Task: estimate the perturbation theory for the dielectric response (r2SCAN) result for BrIn (Cmcm, orthorhombic).
Answer: high-frequency dielectric constant ε∞ used in the polaron model 7.46

Q: What does perturbation theory for the dielectric response (r2SCAN) give for BrINbO (C2, monoclinic)?
A: The high-frequency dielectric constant ε∞ used in the polaron model is 6.46.